According to revPBE, tetragonal NbCr₃N₄ (space group No. 123) (remark: another spin order may be lower) has a total spin moment of 8.10 μB/formula unit.

At the r2SCAN+rVV10 level, trigonal InScNd₂O₆ (space group No. 157) (remark: 4f moments left out) shows a total spin moment of 0.00 μB/formula unit.

According to HSE06, monoclinic ReBaO₃ (space group No. 12) has a total spin moment of 0.00 μB/formula unit.

At the HSE03 level, monoclinic V₂Rb₂Br₃Cl₃ (space group No. 6) (remark: not the ground state) shows a total spin moment of 6.0 μB/formula unit.